Ge vacancy in AlGeP [P3m1] (site 1c at 2/3 1/3 0.65) was studied in r²SCAN with HSE06 band edges (remark: further charges may be stable), where its unpaired electrons (charge 0) equals 0.00, its unpaired electrons (charge -1) equals 1 and its unpaired electrons (charge -2) equals 0.00.
Substitutional Al on the Sn site in Sn(SeO₃)₂ [P2₁/c, No. 14] was studied in r²SCAN with HSE06 band edges (remark: further charges may be stable), where its unpaired electrons (charge 0) equals 1 and its unpaired electrons (charge -1) equals 0.00.
Within r²SCAN with HSE06 band edges, substitutional Mg on the Ga site in NaLaGa₄S₈ [Fddd, No. 70] (Wyckoff position 32h (0.09, 0.3, 0.25)) is found to have a unpaired electrons (charge +1) of 0.00, a unpaired electrons (charge 0) of 1 and a unpaired electrons (charge -1) of 0.00.
A Tl vacancy in TlCd(NO₂)₃ [R3, No. 146] was studied in r²SCAN with HSE06 band edges (remark: further charges may be stable), where its unpaired electrons (charge 0) equals 1 and its unpaired electrons (charge -1) equals 0.00.
Within r²SCAN with HSE06 band edges, substitutional Al on the Ge site in Ti₃GeO₈ [C222, No. 21] is found to have a unpaired electrons (charge +2) of 1, a unpaired electrons (charge +1) of 0.00 and a unpaired electrons (charge -1) of 0.00.
Within r²SCAN with HSE06 band edges, a Pd-on-Nb antisite in Nb₂Pd₃Se₈ [Pbam, No. 55] is found to have a unpaired electrons (charge +1) of 2 and a unpaired electrons (charge 0) of 1.
Substitutional N on the S site in corundum-type In₂S₃ was studied in r²SCAN with HSE06 band edges, where its unpaired electrons (charge +3) equals 0.00, its unpaired electrons (charge +2) equals 1, its unpaired electrons (charge +1) equals 0.00 and its unpaired electrons (charge -1) equals 0.00.
Within r²SCAN+rVV10 with HSE06 band edges, substitutional Co on the Mg site in ordered Mg₀.₅Cd₀.₅Te [Cm, No. 8] (site 2a: 0.25 0 0.75) is found to have a unpaired electrons (charge 0) of 3 and a unpaired electrons (charge -1) of 2.
Within r²SCAN with HSE06 band edges, Cu on Ti's site in Rb2Cu2TiS4 [P42/mcm] is found to have a unpaired electrons (charge +1) of 0.00, a unpaired electrons (charge 0) of 3, a unpaired electrons (charge -1) of 2 and a unpaired electrons (charge -2) of 1.
Substitutional Mn on the Cu site in BaCuSF [P4/nmm, No. 129] was studied in r²SCAN with HSE06 band edges, where its unpaired electrons (charge +1) equals 5, its unpaired electrons (charge 0) equals 4 and its unpaired electrons (charge -1) equals 3.
Within r²SCAN+rVV10 with HSE06 band edges, In on Cu's site in Cu2InAlTe4 [I-42m] (remark: further charges may be stable) is found to have a unpaired electrons (charge +2) of 0.00 and a unpaired electrons (charge +1) of 1.
Substitutional Mg on the La site in tetragonal LaNbO₄ was studied in r²SCAN with HSE06 band edges, where its unpaired electrons (charge +2) equals 1, its unpaired electrons (charge +1) equals 0.00 and its unpaired electrons (charge -1) equals 0.00.
Within r²SCAN with HSE06 band edges, a Zn-on-Sn antisite in ordered inverse spinel Zn₂SnO₄ [P4₁22, No. 91] (remark: further charges may be stable) is found to have a unpaired electrons (charge -1) of 1 and a unpaired electrons (charge -2) of 0.00.
A Sb vacancy in CdAlSbTe [R3m, No. 160] was studied in r²SCAN+rVV10 with HSE06 band edges (remark: further charges may be stable), where its unpaired electrons (charge +3) equals 0.00, its unpaired electrons (charge +1) equals 0.00, its unpaired electrons (charge 0) equals 1, its unpaired electrons (charge -1) equals 0.00, its unpaired electrons (charge -2) equals 1 and its unpaired electrons (charge -3) equals 0.00.
An O vacancy in Sr₄Zr₃TiO₁₂ [P-1, No. 2] (2i position, fractional coordinates 0.44, 0.49, 0.26) was studied in r²SCAN with HSE06 band edges (remark: further charges may be stable), where its unpaired electrons (charge +2) equals 0.00, its unpaired electrons (charge +1) equals 1 and its unpaired electrons (charge 0) equals 0.00.
Within r²SCAN with HSE06 band edges, Br on Se's site in CdBe2Se3 [Fdd2] (site 16b at 0.03 0.42 0.62) is found to have a unpaired electrons (charge +1) of 0.00, a unpaired electrons (charge 0) of 1 and a unpaired electrons (charge -1) of 0.00.
N on S's site in YPSe3S [P-1] was studied in r²SCAN+rVV10 with HSE06 band edges, where its unpaired electrons (charge +1) equals 0.00, its unpaired electrons (charge 0) equals 1 and its unpaired electrons (charge -1) equals 0.00.
Within r²SCAN with HSE06 band edges, In on C's site in 4H-SiC [P63mc] (site 2b at 1/3 2/3 0.44) (remark: further charges may be stable) is found to have a unpaired electrons (charge 0) of 1 and a unpaired electrons (charge -1) of 0.00.
Within r²SCAN with HSE06 band edges, a native O interstitial in Zn₄B₆O₁₃ [I-43m, No. 217] is found to have a unpaired electrons (charge +1) of 1, a unpaired electrons (charge 0) of 0.00, a unpaired electrons (charge -1) of 1 and a unpaired electrons (charge -2) of 0.00.
Within r²SCAN with HSE06 band edges, an Al vacancy in defect-spinel Al₂S₃ (8e site (0, 0.25, 0.2)) (remark: further charges may be stable) is found to have a unpaired electrons (charge +3) of 0.00, a unpaired electrons (charge +1) of 0.00, a unpaired electrons (charge -2) of 1 and a unpaired electrons (charge -3) of 0.00.
Substitutional Sb on the Ge site in MgGeTeO₆ [P-31c, No. 163] was studied in r²SCAN with HSE06 band edges (remark: further charges may be stable), where its unpaired electrons (charge +1) equals 0.00 and its unpaired electrons (charge 0) equals 1.
Substitutional La on the Ca site in Ca₂GeO₄ [Pnma, No. 62] (Wyckoff 4c, x = 0.22, y = 0.25, z = 0.49) was studied in r²SCAN with HSE06 band edges, where its unpaired electrons (charge +1) equals 0.00, its unpaired electrons (charge 0) equals 1 and its unpaired electrons (charge -1) equals 0.00.
Within r²SCAN with HSE06 band edges, a native O interstitial in InGaO₃ [R-3, No. 148] is found to have a unpaired electrons (charge +3) of 1, a unpaired electrons (charge +2) of 0.00, a unpaired electrons (charge +1) of 1, a unpaired electrons (charge 0) of 0.00 and a unpaired electrons (charge -2) of 0.00.
Substitutional Mg on the Y site in scheelite-type YVO₄ was studied in r²SCAN with HSE06 band edges (remark: further charges may be stable), where its unpaired electrons (charge 0) equals 1 and its unpaired electrons (charge -1) equals 0.00.